DFT (r2SCAN) predicts that SrMgZnSn2 (space group I-4m2) has a field gradient Vzz (Sr) of 2.14 ×10²¹ V/m², a field gradient's asymmetry (Sr) of 0.00, a quadrupole coupling size (Sr) of 15.8 MHz, a highest NQR line (Sr) of 2.63 MHz, a field gradient Vzz (Mg) of -0.70 ×10²¹ V/m² and a field gradient's asymmetry (Mg) of 0.00.